Simulation summary

- Hf$_8$C$_2$N$_3$ [C2/m]: r2SCAN unit cell volume 378.8 Å³, number of atoms in the cell 26
- Ta3Ti4 [I4/mmm]: MACE-MPA-0 (machine-learned potential) (remark: doubtful: it relaxed to a cell whose proportions differ from the given one's by over 8%) unit cell volume 243.6 Å³, number of atoms in the cell 14
- BiRu$_2$Sc [Fm$\bar{3}$m]: PET-MAD-S 1.6 (machine-learned potential) unit cell volume (16 atoms) 271.7 Å³, volume per atom 16.98 Å³
- Os$_3$Nb$_2$Ti [P4/mmm]: r2SCAN unit cell volume (Z = 1) 93.18 Å³
- ordered In$_{0.75}$Ga$_{0.25}$P [P$\bar{4}$3m]: BEEF-vdW unit cell volume (8 atoms) 201.6 Å³, volume per atom 25.20 Å³
- NiRhSr$_2$Si$_2$ [P$\bar{4}$m2]: PBEsol unit cell volume 135.8 Å³, number of formula units Z 1
- CdInTlGeSe$_4$ [I222]: r2SCAN+rVV10 unit cell volume 428.3 Å³, number of formula units Z 2
- NaYSSe [Cmmm]: LDA unit cell volume 360.4 Å³, number of formula units Z 4
- MoPt2-type Pt$_2$V: PET-MAD-S 1.6 (machine-learned potential) unit cell volume (Z = 2) 86.52 Å³, volume per atom 14.42 Å³
- WNbSi$_4$ [P$\bar{1}$]: PBEsol unit cell volume 83.35 Å³, number of atoms in the cell 6
- Cu3Nb7O19 [P63/m]: r2SCAN+rVV10 unit cell volume (58 atoms) 675.1 Å³, volume per atom 11.64 Å³
- Al$_2$GaSc$_3$N$_6$ [Amm2]: PET-MAD-S 1.6 (machine-learned potential) unit cell volume (24 atoms) 284.0 Å³
- AlGa$_2$Mg$_3$ [Ibam]: PET-OMat-S (machine-learned potential) unit cell volume 486.1 Å³, number of formula units Z 4
- Hg$_2$Mg$_2$Sr [I4/mmm]: HSE06 unit cell volume (Z = 2) 269.5 Å³
- Au$_2$MgSr [P4/mmm]: LDA unit cell volume (4 atoms) 84.02 Å³
- ordered CdSe$_{0.6}$Te$_{0.4}$ [Imm2]: PBE unit cell volume 645.0 Å³, number of atoms in the cell 20